With r²SCAN, we obtain for MgMnCrS4 (space group C2/c, monoclinic) a maximum spin moment within an atomic sphere of 3.66 Bohr magnetons, an average spin splitting within 1 eV below the valence band maximum of 0.072 eV, a mean spin-splitting energy over the first 1 eV of the unoccupied bands of 0.052 eV and an energy of the lowest competing magnetic order relative to the lowest altermagnetic order of 3.7 meV per magnetic atom. With r²SCAN, we obtain for SrZnOTe (space group Pnma, orthorhombic) an energy separation ΔE to the next valence band of 0.07 eV. With WC, we obtain for MgSiO3 post-perovskite (space group Cmcm) (+2% uniaxial strain along [010], other dimensions held) a total energy per atom referenced to zero strain of 4.048 meV per atom and a σ (uniaxial, tension positive) of 7.676 GPa. With PBEsol, we obtain for Ag2CdGeTe2Se2 (space group C2, monoclinic) (+1.5% biaxial strain in the (100) plane, other dimensions held) a total energy per atom referenced to zero strain of 3.968 meV per atom and an average in-plane normal stress (+ tensile, − compressive) of 1.454 GPa. Calculations on Ca2La3 (space group R-3m, rhombohedral) with r²SCAN yield a volume scaling exponent of the magnetic moment of 1.58 and a bulk modulus −V(∂P/∂V) of 20.2 GPa. Calculations on V5WAl2 (space group P-4m2, tetragonal) with r²SCAN yield a formation energy from the elements of -0.17 eV per atom. Calculations on CrFe2Co (space group I-4m2) with PBEsol yield a formation energy from the elements of 0.03 eV per atom. With r²SCAN, we obtain for CoIr2 (space group Immm, orthorhombic) an elastic tensor component C44 of 200 GPa, an elastic tensor component C55 of 119 GPa and an elastic tensor component C66 of 213 GPa.